Computed values

At the r²SCAN + spin-orbit coupling level, conduction electrons in monoclinic MgAlO(PO₄) [P2₁/c, #14] shows a highest power factor over relaxation time (300 K) of 2.9 ×10¹⁰ W/(m K² s), a highest power factor over relaxation time (600 K) of 8.1 ×10¹⁰ W/(m K² s) and a highest power factor over relaxation time (900 K) of 15 ×10¹⁰ W/(m K² s). According to r²SCAN, Ho2AlSi2 [Immm] has a formation energy of -0.78 eV/atom. According to r²SCAN, cubic Cr₄SnSe₈ [F-43m, #216] has a mean Bader charge (Cr) of 1.24 e, a mean Bader charge (Sn) of 1.26 e and a mean Bader charge (Se) of -0.78 e. According to MS0, rhombohedral RbNbCl₆ [R-3, #148] has a hole mass (harmonic mean over directions) of 7.130 m_e.